- IrRhLu2 (Fm-3m), wavelength: 633, thickness: 10: r2SCAN meta-GGA smallest eigenvalue of the plasma frequency tensor 4.17 eV, reflectance at 633 nm 68 %, localized surface plasmon resonance quality factor −ε_1/ε_2 at 633 nm 0.97, L* value 81, color coordinate a* -2, b* component in CIE L*a*b* color space 34